InBN₂ [#115] by PBEsol on HSE06 bands + spin-orbit coupling → μh (⊥ c, 300 K) 88.10 cm²/Vs, out-of-plane (c-axis) hole mobility at 300 K 83.88 cm²/Vs, mean μp within the strained plane at T = 300 K 88.10 cm²/Vs, hole mobility perpendicular to the strained plane at 300 K 83.88 cm²/Vs